First-principles data

Q: What does r2SCAN+rVV10 give for Rb2NaLaCl6 in P21/c?
A: The average volume per atom is 30.7 Å³/atom.

Task: estimate the Boltzmann equation in r2SCAN result for Mg5CdO6 in P-3m1 (temperature: 300).
Answer: lattice thermal conductivity (κ$_{xx}$ + κ$_{yy}$ + κ$_{zz}$)/3 at room temperature (r2SCAN, BTE) 13.58 W/(m·K), lattice thermal conductivity along the least conductive direction at room temperature (r2SCAN) 6.87 W/(m·K), κ$_{ph}$ anisotropy (most conductive over least conductive direction) at room temperature in r2SCAN 2.46, mean phonon Γ/ω (r2SCAN, 300 K) 1.2 % and proportion of κ$_{L}$ due to wave-like phonon tunnelling at room temperature (Boltzmann equation, r2SCAN) 5.13 %

Task: estimate the r2SCAN meta-GGA result for Sr$_{2}$LaBiO$_{6}$ in P2$_{1}$/c, No. 14.
Answer: frequency-pressure slope of the highest phonon mode 6.5 cm-1/GPa, Gruneisen parameter of the highest phonon mode 1.22, minimum mode Grüneisen parameter for frequencies at or above 50 cm-1 0.1 and bulk modulus 117 GPa

Q: What does SevenNet-0+D3(BJ) (machine-learned potential) give for SiSbSe$_{3}$ in R$\bar{3}$, No. 148?
A: The lowest optical phonon frequency at Γ (imaginary shown as negative) is 32.73 1/cm.